Computed values

Within DFT (r2SCAN), orthorhombic Ca7Tl2PbN2 in Cmmm, #65 is found to have a colour CIELAB (L*) of 71, a colour CIELAB (a*) of 0.00, a colour CIELAB (b*) of 1 and a colour CIELAB (C*) of 1. Within DFT (r2SCAN), orthorhombic Y3RhPt2 in Cmmm, #65 is found to have a colour CIELAB (L*) of 75, a colour CIELAB (a*) of 0.00, a colour CIELAB (b*) of 11 and a colour CIELAB (C*) of 11. orthorhombic Cr5Al in Cmmm, #65 was studied in DFT (r2SCAN), where its colour CIELAB (L*) equals 76, its colour CIELAB (a*) equals 3, its colour CIELAB (b*) equals 0.00 and its colour CIELAB (C*) equals 3. cubic GdPd3 in Pm-3m, #221 was studied in DFT (r2SCAN), where its colour CIELAB (L*) equals 74, its colour CIELAB (a*) equals -1, its colour CIELAB (b*) equals -10 and its colour CIELAB (C*) equals 10. Within DFT (r2SCAN), orthorhombic Y3MgIn2 in Cmmm, #65 is found to have a colour CIELAB (L*) of 81, a colour CIELAB (a*) of 0.00, a colour CIELAB (b*) of 1 and a colour CIELAB (C*) of 1. cubic YMgPd2 in Fm-3m, #225 was studied in DFT (r2SCAN), where its colour CIELAB (L*) equals 77, its colour CIELAB (a*) equals -4, its colour CIELAB (b*) equals 21 and its colour CIELAB (C*) equals 21. tetragonal Sc2MgRh in P4/mmm, #123 was studied in DFT (r2SCAN), where its colour CIELAB (L*) equals 77, its colour CIELAB (a*) equals -2, its colour CIELAB (b*) equals 13 and its colour CIELAB (C*) equals 14. Within DFT (r2SCAN), monoclinic ScZrRu in C2/m, #12 is found to have a colour CIELAB (L*) of 78, a colour CIELAB (a*) of 1, a colour CIELAB (b*) of 0.00 and a colour CIELAB (C*) of 1. Within DFT (r2SCAN), cubic Mg3Ni2Sn in Fd-3m, #227 is found to have a colour CIELAB (L*) of 83, a colour CIELAB (a*) of 4, a colour CIELAB (b*) of 1 and a colour CIELAB (C*) of 4. tetragonal LiPaIr in P4/nmm, #129 was studied in DFT (r2SCAN), where its colour CIELAB (L*) equals 72, its colour CIELAB (a*) equals -3, its colour CIELAB (b*) equals -1 and its colour CIELAB (C*) equals 3. monoclinic ordered BaPd3Sn0.5Ge0.5 in C2/m, #12 was studied in DFT (r2SCAN), where its colour CIELAB (L*) equals 76, its colour CIELAB (a*) equals 0.00, its colour CIELAB (b*) equals -3 and its colour CIELAB (C*) equals 3. Within DFT (r2SCAN), rhombohedral Sr2Al3Ge in R-3m, #166 is found to have a colour CIELAB (L*) of 82, a colour CIELAB (a*) of 2, a colour CIELAB (b*) of 4 and a colour CIELAB (C*) of 5.